DFT results

Crystal & Space group & Case & Functional & Average Mössbauer isomer shift (IS) referenced to CaSnO$_{3}$ or SnO$_{2}$ [mm/s] \\
\hline
orthorhombic AgSn$_{5}$ & Cmmm & Mössbauer signal from 119Sn nuclei & r2SCAN & 2.83 \\
tetragonal Y$_{10}$Sn$_{4}$C$_{3}$ & I4/mmm & Mössbauer signal from 119Sn nuclei & r2SCAN & 1.69 \\
orthorhombic In$_{3}$Ga$_{8}$Sn$_{3}$ & Immm & Mössbauer signal from 119Sn nuclei & r2SCAN & 2.74 \\
tetragonal Ca$_{2}$Ag$_{4}$InSn$_{3}$ & P$\bar{4}$m2 & Mössbauer signal from 119Sn nuclei & r2SCAN & 1.93 \\